Q: What does PBEsol give for SbGaNAs (Pmm2, orthorhombic)?
A: The E_form is 0.2 eV atom⁻¹.

Task: estimate the HSE06 result for SrMgSn2O6 (R3).
Answer: computed direct band gap 4.97 eV and volumetric mass density 5.00 g cm⁻³

Task: estimate the PET-OMAD-S (machine-learned potential) result for zinc-blende InP (F-43m, cubic) (-0.75% equibiaxial strain in (111)).
Answer: elastic strain energy 1.210 meV atom⁻¹ and ⟨σ_∥⟩ (tension positive) -1.021 GPa

Task: estimate the r2SCAN+U+rVV10 result for VO2F (Cc).
Answer: E_form -2.5 eV atom⁻¹

Q: What does r2SCAN give for NaLuF4 (P21/c, monoclinic)?
A: The net spin moment is 0.0 μB/atom.

Task: estimate the PBEsol result for BiPa4Te3 (Im-3m, cubic).
Answer: volume per atom 25 Å^3/atom

In the lab, K2Hg3S4 (phase not stated) shows a density of 5.68 g/cm³ (orthorhombic, X-ray density).
Q: What does r2SCAN give for K2Hg3S4 (Ibam, orthorhombic)?
A: The volumetric mass density is 5.55 g cm⁻³, the ΔE vs. competing phases is 10 meV atom⁻¹ and the atomisation energy per atom is 2.34 eV atom⁻¹.

Task: estimate the PET-OMat-S (machine-learned potential) result for GaAlP2 (P3m1) (-2% uniaxial strain along [0001]).
Answer: elastic strain energy 4.335 meV atom⁻¹ and uniaxial tensile stress (negative in compression) -3.280 GPa